First-principles data

Compound & Space group & System & Method & Result \\
\hline
2H-MoS$_{2}$ & P6$_{3}$/mmc, hexagonal & Cl–P complex (Cl$_\text{S}$–P$_\text{S}$) & HSE & E$_{bind}$ (Fermi level at the valence band maximum, energy cost of separating the pair) 0.50 eV; E$_{bind}$ (Fermi level in the middle of the gap, energy cost of separating the pair) 0.50 eV; E$_{bind}$ (Fermi level at the conduction band minimum, energy cost of separating the pair) 0.01 eV; E$_{bind}$ (neutral defects, energy cost of separating the pair) 1.39 eV \\
Sn2Si & P21/m & - & r²SCAN & mass per unit volume 4.83 g/cm^3; E$_{hull}$ (compound itself excluded from the hull) 56 meV per atom; cohesive energy E$_{c}$ 3.67 eV atom⁻¹; Fermi-level density of states 0.00 per eV per atom \\